First-principles data

PBE gives Fe3Co [Cmmm] a volume of the conventional unit cell (8 atoms) of 92.01 Å³.
HSE06 predicts that C3 O1 V4 [R3̄m] has a volume of the conventional unit cell (hexagonal axes, Z = 3) of 211.5 Å³.
SevenNet-0 (machine-learned potential) gives Hf1 O6 Pb2 Zr1 [I4/m] a volume of the conventional unit cell (20 atoms) of 287.9 Å³.
r2SCAN gives wurtzite cadmium oxide [P6₃mc] a volume of the conventional unit cell (Z = 2) of 64.99 Å³ and a volume per atom of 16.25 Å³.
PBEsol gives Mn1 Nb3 O6 [P6₃22] a volume of the conventional unit cell (20 atoms) of 234.4 Å³.
Stillinger-Weber (force field) predicts that Cd1 S2 Se1 Zn2 [Imm2] has a volume of the conventional unit cell (12 atoms) of 268.0 Å³.
r²SCAN+SOC predicts that SnSi8C [R3m] has a volume of the conventional unit cell (hexagonal axes) of 583.0 Å³, a number of atoms in the cell of 30 and a volume per atom of 19.43 Å³.
SCAN predicts that Ag5 Pt1 [P6̄m2] has a volume of the conventional unit cell of 98.96 Å³ and a number of atoms in the cell of 6.
WC gives P2 Pb1 Se6 Sn2 [P3̄] a volume of the conventional unit cell (11 atoms) of 297.2 Å³ and a volume per atom of 27.02 Å³.
r²SCAN+rVV10 predicts that Au3 Ba2 Bi4 Pd1 [P4̄m2] has a volume of the conventional unit cell of 279.6 Å³, a number of formula units Z of 1 and a volume per atom of 27.96 Å³.
HSE06 gives Ge2 Mo1 Ti2 Zr1 [P4mm] a volume of the conventional unit cell of 98.84 Å³ and a number of atoms in the cell of 6.
r2SCAN predicts that Au1 Pt2 [I4/mmm] has a volume of the conventional unit cell of 95.97 Å³ and a number of formula units Z of 2.
r2SCAN gives Ac1 Bi2 Hg1 Li2 [P3̄m1] a volume of the conventional unit cell (Z = 1) of 164.0 Å³ and a volume per atom of 27.34 Å³.
HSE06 gives Cs3 F6 Rh1 [Fm3̄m] a volume of the conventional unit cell of 872.3 Å³ and a number of atoms in the cell of 40.
PBE gives In2Al3As4Sb [Cm] a volume of the conventional unit cell (20 atoms) of 544.8 Å³.
SevenNet-l3i5 (machine-learned potential) predicts that Al1 As1 Bi1 P1 [Pmm2] has a volume of the conventional unit cell of 112.9 Å³ and a number of formula units Z of 1.
PBEsol gives Ag2 Se1 Sn1 Te3 Zn1 [Cm] a volume of the conventional unit cell (16 atoms) of 475.5 Å³.
PBE predicts that rock-salt vanadium carbide has a volume of the conventional unit cell of 71.87 Å³, a number of atoms in the cell of 8 and a volume per atom of 8.983 Å³.
vdW-DF3-opt2 predicts that Au1 Ir1 S2 [P2/c] has a volume of the conventional unit cell (8 atoms) of 150.8 Å³.
revTPSS gives LiIrGa2 [Fm-3m] a volume of the conventional unit cell (Z = 4) of 215.8 Å³.
r2SCAN predicts that Ta2MoH2 [Imm2] has a volume of the conventional unit cell (10 atoms) of 113.5 Å³.
BLYP predicts that Au4 Ba1 Sb4 Sr3 [C2/m] has a volume of the conventional unit cell of 766.2 Å³, a number of formula units Z of 2 and a volume per atom of 31.92 Å³.
PBEsol predicts that Cd1 Ga1 Mg1 [F4̄3m] has a volume of the conventional unit cell of 259.2 Å³, a number of atoms in the cell of 12 and a volume per atom of 21.60 Å³.
r²SCAN+U predicts that Cl6 In1 Pu1 Tl1 [Pc] has a volume of the conventional unit cell of 536.2 Å³, a number of formula units Z of 2 and a volume per atom of 29.79 Å³.